Simulation summary

ScGaN2 (P-6m2, No. 187) / GGA-PBE / volume of the conventional unit cell: 50.69 Å³ / number of formula units Z: 1
LiNi (Pm-3m, No. 221) / SevenNet-0 (machine-learned potential) / volume of the conventional unit cell: 21.46 Å³ / number of atoms in the cell: 2